Computed values

[DFT (r2SCAN)] ScHfAg6 (Pmm2): bare conduction-electron plasma energy Ep = 3.98 eV, smallest eigenvalue of the unscreened plasma frequency tensor = 3.57 eV, lowest plasmon frequency = 10.13 eV, plasmonic quality factor −ε1/ε2 at 633 nm = 0.07, total solar absorptance of an opaque surface = 41 %, VLT (10 nm film) = 31 %
[r²SCAN+rVV10] Mg2Bi (P4/nmm): bare conduction-electron plasma energy Ep = 5.47 eV, smallest eigenvalue of the unscreened plasma frequency tensor = 4.50 eV, lowest plasmon frequency = 12.35 eV, total solar absorptance of an opaque surface = 42 %, VLT (10 nm film) = 20 %, hyperbolic bandwidth = 0.00 eV
[DFT (r2SCAN)] Cu2AuSn (Ama2): bare conduction-electron plasma energy Ep = 6.49 eV, smallest eigenvalue of the unscreened plasma frequency tensor = 6.22 eV, lowest plasmon frequency = 13.20 eV, plasmonic quality factor −ε1/ε2 at 633 nm = 0.61, total solar absorptance of an opaque surface = 29 %, VLT (10 nm film) = 22 %